Simulation summary

crystal & space group & system & theory & remark & result \\
\hline
Rb2SeBr4 & P4/mmm & - & r2SCAN+rVV10 & - & density 3.68 g/cc; decomposition energy ΔEd (compound minus competing phases) 41 meV per atom; cohesive energy of the solid 2.68 eV atom⁻¹ \\
PbCl2-type europium difluoride & - & - & r2SCAN & the magnetic order is undecided & maximum local magnetic moment 6.75 μ_B; μ_0M_s 1.85 T; energy of the lowest non-ferromagnetic order relative to the ferromagnetic state 0.0 meV per magnetic atom \\
Y2CH & I4_1/amd & - & r2SCAN & - & magnetization M 0.2 μB per atom \\
ZnHf2N & Cmcm & - & r2SCAN & - & computed electronic band gap 0.0 eV \\
MgAg5Zn4 & P21 & - & r2SCAN & - & magnetization M 0.0 μB per atom \\
CoRbO2 & I-42d & - & r2SCAN & - & magnetization M 0.0 μB per atom \\
ScY2Ge2 & P4/mbm & - & r2SCAN & - & smallest principal value of the plasma frequency tensor 1.78 eV; ħω_p (largest principal component) 2.79 eV; root-mean-square Fermi speed ⟨v_F²⟩^(1/2) 2.96 10⁵ m/s; ρ0λ 25.8 10⁻¹⁶ Ω m²; minimum ρλ over the transport axes 21.3 10⁻¹⁶ Ω m²; ρ × λ (worst-case axis) 45.4 10⁻¹⁶ Ω m² \\
ZnAl4TcS8 & Pmn21 & u: 6.0, double counting: following, kelvin: 600 & PBEsol+DMFT at 600 K with U = 6 eV & - & DMFT magnetic-ion character of the band-edge states (lesser of the two edge values, 0 if there is no gap or a broad band defines it) 78 % \\